NiBi₂F₈, neutral Bi vacancy in a sheet, supercell of 33 atoms by HSE06 (remark: doubtful: the cell isn't fully relaxed) → theoretical largest energy gap near the Fermi level 2.039 eV, theoretical energy separation between the highest filled and lowest empty states 2.039 eV, total magnetic moment per cell 5 μB, highest spin moment of any atom 1.775 μB
NaGeP (#160), neutral P vacancy, supercell of 48 atoms by B3LYP (remark: doubtful) → theoretical largest energy gap near the Fermi level 0.448 eV, theoretical energy separation between the highest filled and lowest empty states 0.448 eV, total magnetic moment per cell 1 μB
NaO₂Br (#14), neutral O self-interstitial, supercell of 32 atoms by r2SCAN-L → theoretical largest energy gap near the Fermi level 2.223 eV, theoretical energy separation between the highest filled and lowest empty states 2.223 eV
ferroelectric LiNbO₃ (#161), Ni-on-Li substitution, 1 of 8 replaced by r2SCAN0 (remark: doubtful: the k-mesh, or the interpolation on it, may be too coarse) → theoretical largest energy gap near the Fermi level 4.445 eV; vs lab value: undoped LiNbO3 (R3c): band gap 4.0 eV (approximate)